Calculated properties

| crystal | symmetry | case | functional | remark | result |
|---|---|---|---|---|---|
| a-Al20Sc20O60 | - | - | r2SCAN+rVV10 | a learned potential made the glass | average Z*(Al) 2.85 e; average Z*(O) -2.14 e; average Z*(Sc) 3.58 e |
| KO5PaTi | C2/c | - | DFT-r2SCAN | - | hole effective mass at 6° from the c axis 1.3 m_0; b-axis hole effective mass 4.0 m_0; hole effective mass at 6° from the a* axis 18 m_0 |
| MnPd4Pt4 | I4/mmm | - | DFT-r2SCAN | - | ε_1 at 633 nm -12; imaginary dielectric function ε_2(633 nm) 22 |
| ν-samarium borate | - | Ge_B defect, 2i site at (0.02, 0.79, 0.24), under the growth conditions most favorable for the defect | r2SCAN with HSE06 band edges | further charges may be stable | defect formation energy at the valence band maximum (q = +1) -1.90 eV; defect formation energy at the valence band maximum (q = 0) 1.73 eV; defect formation energy at the valence band maximum (q = -1) 4.69 eV |